{"formula": "La₂IrPdAg", "sg": "P4/nmm, No. 129", "xc": "r2SCAN", "number of electrons in occupied 5d states per La atom": 2.1, "occupied La 5d band center relative to the Fermi level [eV]": -2.41, "number of electrons in occupied 4f states per La atom": 0.2, "occupied La 4f band center relative to the Fermi level [eV]": -1.98, "number of electrons in occupied 5d states per Ir atom": 8.1, "occupied Ir 5d band center relative to the Fermi level [eV]": -2.22}
{"formula": "Sr₈SnBi₅", "sg": "I4̄, No. 82", "xc": "r²SCAN+rVV10", "number of electrons in occupied 6p states per Bi atom": 4.8, "occupied Bi 6p band center relative to the Fermi level [eV]": -1.20}
{"formula": "Ag₂MnSnSe₄", "sg": "Pmn2₁, No. 31", "xc": "r²SCAN+rVV10", "number of electrons in occupied 4d states per Ag atom": 9.8, "occupied Ag 4d band centre relative to the VBM [eV]": -3.36, "number of electrons in occupied 3d states per Mn atom": 5.3, "occupied Mn 3d band centre relative to the VBM [eV]": -2.99, "number of electrons in occupied 5s states per Sn atom": 1.3, "occupied Sn 5s band centre relative to the VBM [eV]": -8.44}
{"formula": "Cu₂InF₆", "sg": "Pnnm, No. 58", "xc": "r²SCAN+U", "number of electrons in occupied 2p states per F atom": 5.6, "occupied F 2p band centre relative to the VBM [eV]": -5.83}